Ba5Ag2F12 [C2/m]
functional: r2SCAN
occupation n_4d per Ag atom: 9.9
centre of gravity of the occupied Ag 4d states with respect to the top of the valence band: -0.92 eV
occupation n_5p per Ba atom: 5.9
centre of gravity of the occupied Ba 5p states with respect to the top of the valence band: -10.68 eV
occupation n_2p per F atom: 5.8
centre of gravity of the occupied F 2p states with respect to the top of the valence band: -3.17 eV

monoclinic Ga₂AlInAs₃Sb [#8]
functional: vdW-DF2
volume: 28.9 Å³/atom

CdGe2O5 [P-1]
functional: HSE06
calculated band gap Eg: 3.69 eV

orthorhombic Mn₃CoRu₂As₃ [#38]
functional: r2SCAN + spin-orbit coupling
magnetic polarization J (spin only): 1.05 T

tetragonal Ni₂RhPd [#139]
functional: r2SCAN
small-sphere absorption in water over the 400–700 nm range: 12 μm²/μm³
small-sphere absorption in water over the 700–1350 nm range: 2.8 μm²/μm³

alacranite (As8S9) [P2/c], Ge on As's site
functional: the study of a defect (r2SCAN+rVV10, along one configuration coordinate)
Huang–Rhys parameter S of the defect center: 17.8
width of the acceptor-related luminescence band at room temperature: 0.38 eV

cubic Ca₆HfO₈ [#225], Hᵢ defect
functional: HSE06
ε(−/+) − Ev: 4.27 eV
Ec − ε(−/+): 1.58 eV

rhombohedral LiScPb₂O₆ [#146], neutral V_Li defect, 40-atom simulation cell
functional: r2SCAN
calculated width of the largest electronic gap close to EF: 1.234 eV
calculated highest occupied to lowest unoccupied eigenvalue gap: 0.000 eV

LiBiSe2 [R-3m]
functional: r2SCAN
occupation n_6s per Bi atom: 2.0
centre of gravity of the occupied Bi 6s states with respect to the top of the valence band: -10.17 eV
occupation n_6p per Bi atom: 2.3
occupation n_4p per Se atom: 4.8
centre of gravity of the occupied Se 4p states with respect to the top of the valence band: -2.14 eV

monoclinic PbAu₃O₆ [#12]
functional: r2SCAN
D_calc: 10.07 g/cm³
ΔE vs. competing phases: 50 meV/atom
E_coh: 3.41 eV/atom

tetragonal SNF [#114], pressurized to 1 GPa
functional: HSE06+D3(BJ)
calculated minimum direct energy gap: 5.026 eV

monoclinic SrHfSi₂O₇ [#14]
functional: r2SCAN
E_above_hull: 0.0 meV/atom
E_coh: 6.77 eV/atom
D_calc: 4.95 g/cm³
formation energy E_f calculated with spin–orbit coupling (SOC): -3.369 eV/atom

Ba2La3Si7 [P-62m]
functional: r2SCAN
volume: 26.1 Å³/atom

InₓGa₁₋ₓAs (x = 0.4375)–InₓAl₁₋ₓAs (x = 0.5) heterointerface grown on In₀.₅Al₀.₅As(001)
functional: HSE06 + spin-orbit coupling
CBO (In₀.₅Al₀.₅As relative to In₀.₄₃₇₅Ga₀.₅₆₂₅As): 0.498 eV
VBO (In₀.₄₃₇₅Ga₀.₅₆₂₅As relative to In₀.₅Al₀.₅As): 0.302 eV
calculated energy gap of In₀.₄₃₇₅Ga₀.₅₆₂₅As: 0.645 eV
calculated energy gap of In₀.₅Al₀.₅As: 1.44 eV

MnSb2F12 [P-1]
functional: r2SCAN+U+rVV10
layer exfoliation energy: 14.3 meV/Å^2
E_exf per atom: 21 meV/atom
monolayer ionization potential: 9.30 eV

monoclinic Sb₂S₃ (antimony(III) sulfide) [#12]
functional: r2SCAN+rVV10 shifted to the HSE06 gap
calculated absorption onset energy minus bandgap: 0.14 eV
lowest photon energy with direct absorption coefficient α_dir ≥ 10 μm⁻¹: 2.43 eV
coefficient of direct absorption for 589 nm light: 3.8 per μm
maximum theoretical PV efficiency for a 0.5-micrometer-thick absorber (direct absorption only): 25.9 %

tetragonal Y₂Cu₄InGe₃ [#115]
functional: r2SCAN
free-carrier plasma energy without interband screening: 4.63 eV
minimum Drude plasma frequency over polarization directions: 3.69 eV
lowest volume plasmon energy Ep: 14.76 eV
solar energy absorption of an opaque layer: 43 %
luminous transmittance T_lum for a 10 nm thin film: 23 %
width of the hyperbolic frequency range: 0.00 eV

monoclinic Po₃Se₄ [#15], start: r²SCAN
functional: G0W0 from r2SCAN
G0W0 electron lifetime at 2 eV: 4.9 fs
mean free path for inelastic scattering of 2 eV electrons at the G0W0 level: 2.0 nm
quasihole lifetime at 2 eV from one-shot GW: 5.7 fs
hole IMFP at 2 eV (G0W0): 2.9 nm
mean free path for inelastic scattering of 5 eV electrons at the G0W0 level: 3.9 nm

Rh2CuTe [I4/mmm]
functional: r2SCAN
elastic tensor component C11: 233 GPa
elastic tensor component C12: 146 GPa
elastic tensor component C13: 157 GPa
elastic tensor component C33: 230 GPa
elastic tensor component C44: 57.1 GPa
elastic tensor component C66: 88.6 GPa

scheelite lithium yttrium fluoride, r²SCAN-relaxed geometry
functional: QSGW
calculated band gap Eg: 14.76 eV
observed: optical gap = 10.5 eV (host band transition energy)

RaNiCl6 [R-3m]
functional: r2SCAN
remark: doubtful: the gap is so narrow that the bands may be inverted
electron band mass: 0.70 mₑ

orthorhombic Co₄Pt [#71], at the lattice parameters of Co₄Ni
functional: r2SCAN
lowest ω_opt(Γ) (< 0 if imaginary): 88.05 1/cm

orthorhombic SrGeOS₂ [#19]
functional: r2SCAN
remark: signs depend on the cell's orientation
electronic EO coefficient r63^el: 0.21 pm/V
electronic EO coefficient r41^el: 0.19 pm/V
electronic EO coefficient r52^el: 0.21 pm/V

PbZnTe2 [R3m]
functional: HSE06+D3
calculated minimum direct energy gap: 1.287 eV

triclinic C₆H₂₀N₄Si [#2]
functional: r2SCAN+rVV10
occupation n_2p per N atom: 3.6
centre of gravity of the occupied N 2p states with respect to the top of the valence band: -4.24 eV
occupation n_1s per H atom: 0.6
centre of gravity of the occupied H 1s states with respect to the top of the valence band: -5.49 eV
occupation n_3p per Si atom: 1.4
centre of gravity of the occupied Si 3p states with respect to the top of the valence band: -4.13 eV

orthorhombic MgMnTiS₄ [#74]
functional: r2SCAN
magnetic moment per atom: 0.71 μB/atom

tetragonal Zr₄Co₄Si₇ [#139]
functional: r2SCAN
D_calc: 6.33 g/cm³
ΔE vs. competing phases: 10 meV/atom
E_coh: 5.72 eV/atom
DOS at EF: 0.37 per eV per atom

(303̄1)-oriented hexagonal Sc₃Os₃Ge₂B surface [#174]
functional: r2SCAN
E_surf: 1.97 J m⁻²

tetragonal SmBiO₂Br₂ [#99]
functional: r2SCAN+rVV10
volume: 20.4 Å³/atom

monoclinic Ag₃HgF₇ [#8]
functional: r2SCAN
E_above_hull: 45 meV/atom
E_coh: 2.72 eV/atom
D_calc: 6.53 g/cm³
formation energy E_f calculated with spin–orbit coupling (SOC): -1.334 eV/atom

trigonal Sr₃MgTc₂O₉ [#164]
functional: HSE06
calculated smallest valence-to-conduction band separation at the same k-point: 1.35 eV

tetragonal YRu₂P₂ [#139]
functional: r2SCAN
volume: 15.6 Å³/atom